First-principles data

According to r2SCAN+rVV10 with HSE06 band edges, La on Ba's site in BaCa5Te6 (C2/m) (in the growth that favours it most) (remark: further charges may be stable) has an E_form (E_F at midgap) of -0.94 eV.

According to r2SCAN with HSE06 band edges, interstitial H in Ta2RuPtSn2 (I-42d) (in the growth that favours it most) has an E_form (E_F at midgap) of 1.08 eV.